{"formula": "Nb4AlC3 MAX phase", "case": "He at an interstitial site (He_{i})", "xc": "DFT-r2SCAN", "E_bind (single He interstitial) [eV]": -3.31, "volume change on inserting one He atom [Å^3]": 6.0, "Δμ_tot of the cell upon incorporation of a single He atom [μ_B]": 0.00}